Simulation summary

Task: estimate the r2SCAN+rVV10 result for a neutral Se vacancy in Mg6Ga2As2Se5 [R-3m] (Se-rich).
Answer: defect formation enthalpy ΔHf 4.3 eV

Task: estimate the r2SCAN result for a neutral Y-on-Sc antisite (site 4 of 5) in YSc5AlN7 [Cm] (28-atom cell, from the pure elements).
Answer: defect formation enthalpy ΔHf 1.0 eV

Q: What does PET-OMat-S (machine-learned potential) give for a neutral Ni vacancy in MnRuNiAl [F-43m] (32-atom cell, from the pure elements)?
A: The defect formation enthalpy ΔHf is 1.8 eV.

Task: estimate the r2SCAN+rVV10 result for a neutral oxygen vacancy in Bi2 O2 Sr5 [P4/mmm] (O-rich conditions).
Answer: defect formation enthalpy ΔHf 6.2 eV